{"compound": "C16H20FeN14S2", "space_group": "P-1, no. 2", "system": "57Fe Mössbauer parameters", "method": "r2SCAN+rVV10", "isomer shift against α-iron (Fe) [mm/s]": 0.40, "quadrupole splitting (Fe) [mm/s]": -0.32, "field gradient Vzz (Fe) [×10²¹ V/m²]": -1.90, "field gradient's asymmetry (Fe)": 0.27}
{"compound": "intermetallic FeGa3", "space_group": "P42/mnm, no. 136", "system": "57Fe Mössbauer parameters", "method": "r2SCAN meta-GGA", "isomer shift against α-iron (Fe) [mm/s]": 0.24, "quadrupole splitting (Fe) [mm/s]": 0.25, "field gradient Vzz (Fe) [×10²¹ V/m²]": 1.47, "field gradient's asymmetry (Fe)": 0.11}
{"compound": "FeSeS", "space_group": "P21/c", "system": "57Fe Mössbauer spectrum", "method": "r2SCAN meta-GGA", "isomer shift against α-iron (Fe) [mm/s]": 0.32, "quadrupole splitting (Fe) [mm/s]": -0.49, "field gradient Vzz (Fe) [×10²¹ V/m²]": -2.64, "field gradient's asymmetry (Fe)": 0.84}